DFT-r2SCAN run on amorphous W50Ir40Au10 (remark: a learned potential made the glass; some cells are partly ordered) finished: DOS(E_F) = 0.64 per eV per atom, bare electronic specific heat coefficient = 1.8 ×10⁻⁴ k_B/K per atom